Formula	Space group	Theory	Effective electron mass in the b direction [m0]	Effective electron mass at 14° to the a direction [m0]	Effective mass of electrons at an angle of 14° to the normal of the ab plane [m0]
SrRh2(SeO3)4	P2/m	r²SCAN	0.99	3.6	5.0